| formula | symmetry | theory | result |
|---|---|---|---|
| Cu8Ga | I4/mmm, tetragonal | optPBE-vdW | cell volume V 224.7 Å³; number of formula units Z 2; volume per atom 12.48 Å³ |
| Y2GeI2 | R-3m, rhombohedral | HSE06+D3 | volume of the conventional unit cell (hexagonal axes, 15 atoms) 462.1 Å³ |
| FrCuBr3 | I4/mmm, tetragonal | r²SCAN+rVV10 | conventional cell volume 608.0 Å³; number of formula units Z 4 |
| Sc2Ti2MoAl3 | I-4m2, tetragonal | PET-OMat-S (machine-learned potential) | unit cell volume (Z = 2) 280.3 Å³ |
| K2GeCl6 | I4/m, tetragonal | GGA-PBEsol | unit cell volume 461.6 Å³; number of formula units Z 2 |
| Fe5Zn4Si | P4/mmm, tetragonal | PET-OMat-S (machine-learned potential) | cell volume 122.9 Å³; number of formula units Z 1 |
| Mg3Pt | P63cm, hexagonal | r²SCAN | conventional cell volume (24 atoms) 451.0 Å³ |
| TiV5Ga2 | P42/mcm, tetragonal | r²SCAN | conventional cell volume 229.8 Å³; number of formula units Z 2 |
| LiPtSbS3 | P212121, orthorhombic | r²SCAN+rVV10 | unit cell volume 490.1 Å³; number of formula units Z 4 |
| RbH | Cmcm | HSE | conventional cell volume 205.8 Å³; number of atoms in the cell 8 |
| Sc2OsPt | Fm-3m, cubic | r²SCAN | unit cell volume 269.9 Å³; number of atoms in the cell 16 |
| stannite Cu2CdSiTe4 | I-42m, tetragonal | r²SCAN | volume of the unit cell (Z = 2) 448.0 Å³; volume per atom 28.00 Å³ |
| Y2Ru | Pnma | r²SCAN | cell volume (Z = 4) 289.0 Å³ |
| C12H4N2Se2 | P-1, triclinic | rVV10 | unit cell volume 508.6 Å³; number of atoms in the cell 40; volume per atom 12.71 Å³ |
| SrAgIn | P-62m, hexagonal | r²SCAN | cell volume V 244.6 Å³; number of atoms in the cell 9; volume per atom 27.17 Å³ |
| Cu2HgSiSeTe3 | Cm | r²SCAN | conventional cell volume 425.6 Å³; number of atoms in the cell 16 |
| Si2GeC | P-4m2 | PET-OMAD-S (machine-learned potential) | conventional cell volume 59.90 Å³; number of atoms in the cell 4; volume per atom 14.98 Å³ |
| Hg2ZnTe3 | Cc, monoclinic | r²SCANh | unit cell volume 785.0 Å³; number of formula units Z 4; volume per atom 32.71 Å³ |
| NbIrSi | Pnma, orthorhombic | GGA-PBEsol | cell volume V 175.5 Å³; number of atoms in the cell 12 |
| CoNb2O6 | P42/mnm | GGA-PBEsol | volume of the conventional unit cell 201.6 Å³; number of formula units Z 2; volume per atom 11.20 Å³ |
| V5Fe2Si | Pn-3m, cubic | r²SCAN | cell volume V (16 atoms) 199.4 Å³ |
| Na2PdTe2 | Cmc21, orthorhombic | r²SCAN | unit cell volume 550.2 Å³; number of atoms in the cell 20 |
| Ba4PbBr10 | Immm, orthorhombic | r²SCAN+rVV10 | cell volume V 1094 Å³; number of formula units Z 2 |
| LaH3 | P63/mmc | PBEsol+D3(BJ) | unit cell volume 92.16 Å³; number of atoms in the cell 8; volume per atom 11.52 Å³ |